At the r²SCAN+rVV10 level, Cs2ReO3Cl3 (Pnma) shows an occupation n_3p per Cl atom of 5.6 and an occupied Cl 3p band center relative to the valence band maximum of -1.16 eV.

According to r²SCAN, Sc4Co2NiIr (R-3m) has an electronic DOS at the Fermi energy of 0.35 per eV per atom.